First-principles data

| formula | symmetry | case | theory | result |
|---|---|---|---|---|
| tetragonal Au$_2$Ni$_3$ | No. 139 | P = 3 GPa | DFT (r2SCAN) | lowest optical phonon at the zone centre (negative if imaginary) 89.08 cm⁻¹ |
| tetradymite-type Sb2Te2Se | R-3m | - | r2SCAN+rVV10 | vibrational free energy (50 K) 16 meV/atom; vibrational free energy (100 K) 8 meV/atom; vibrational free energy (200 K) -23 meV/atom; vibrational free energy (298 K) -66 meV/atom; vibrational free energy (600 K) -242 meV/atom; vibrational free energy (1000 K) -536 meV/atom |
| orthorhombic CaSn$_2$Bi | No. 63 | neutral bismuth-site vacancy (V$_\text{Bi}$), under bismuth-rich conditions | r2SCAN+rVV10 | formation energy 0.45 eV |
| tetragonal LaMg$_9$Rh$_2$ | No. 141 | - | DFT (r2SCAN) | interband ε2 (3 eV) 8.6; interband ε2 (5 eV) 3.9 |